DFT results

SrCaNi₂Ag₂Si₄ (space group C222, #21)
functional: HISS
unit cell volume: 350.9 Å³
number of formula units Z: 2

CsHoAl4C4 (space group P-3m1)
functional: DFT (r2SCAN)
unit cell volume (10 atoms): 146.7 Å³

hafnium nickel phosphide (Hf₄NiP) (space group P4/mcc, #124)
functional: DFT (PBEsol)
unit cell volume: 208.4 Å³
number of formula units Z: 2

indium tin antimonide (InSn₂Sb) (space group I4̄2d, #122)
functional: MS2
unit cell volume (Z = 4): 579.8 Å³
volume per atom: 36.24 Å³